DFT (r2SCAN) gives the Y-Mg-Ni compound Y3Mg2Ni2 [Cmmm, No. 65] a magnetization M of 0.00 μB per atom. DFT (r2SCAN) gives the lithium yttrium protactinium sulfide Li3Y2PaS6 [C2/m, No. 12] a magnetization M of 0.00 μB per atom.